Calculated properties

According to Stillinger-Weber (force field), Zn2Hg2SeTe3 in #25 has a conventional cell volume (8 atoms) of 235.3 Å³ and a volume per atom of 29.41 Å³.
According to PET-OMAD-S (machine-learned potential), LaFe2Ge2 in #139 has a conventional cell volume of 166.4 Å³ and a number of formula units Z of 2.
At the SCAN+rVV10 level, CdPbS2 in #123 shows a conventional cell volume of 92.58 Å³, a number of atoms in the cell of 4 and a volume per atom of 23.14 Å³.
According to DFT-PBE, Cd2HgZnSe4 in #8 has a conventional cell volume of 452.6 Å³, a number of formula units Z of 2 and a volume per atom of 28.29 Å³.
According to DFT-PBEsol, Mg4La5Al in #123 has a conventional cell volume (10 atoms) of 291.4 Å³.
According to DFT (r2SCAN), Ni3VSeS3 in #160 has a conventional cell volume (hexagonal axes) of 443.0 Å³ and a number of atoms in the cell of 24.
At the r²SCAN+rVV10 level, Y5Te8 in #12 shows a conventional cell volume (26 atoms) of 928.5 Å³.
At the DFT (LDA) level, TaCuAg in #129 shows a conventional cell volume (6 atoms) of 89.34 Å³ and a volume per atom of 14.89 Å³.